r2SCAN+U run on La₂ZnMoO₆ in P-1 finished: elastic constant (C44) = 64.1 GPa, elastic constant (C55) = 48.8 GPa, elastic constant (C66) = 36.1 GPa, elastic constant (C14) = -15.3 GPa, elastic constant (C15) = -4.0 GPa, elastic constant (C16) = -3.7 GPa
r2SCAN run on La₂RhGe₂ in C2/m finished: elastic constant (C44) = 21.4 GPa, elastic constant (C55) = 39.3 GPa, elastic constant (C66) = 22.9 GPa, elastic constant (C15) = -5.8 GPa, elastic constant (C25) = -6.9 GPa, elastic constant (C35) = -17.7 GPa
r2SCAN+rVV10 run on C₁₈H₃₄CoN₄O₁₄ in P-1 finished: elastic constant (C11) = 22.3 GPa, elastic constant (C12) = 10.4 GPa, elastic constant (C13) = 10.9 GPa, elastic constant (C22) = 43.5 GPa, elastic constant (C23) = 16.1 GPa, elastic constant (C33) = 32.1 GPa
r2SCAN+rVV10 and r2SCAN run on Bi4Te5S in Cm finished: elastic constant (C46) = 9.4 GPa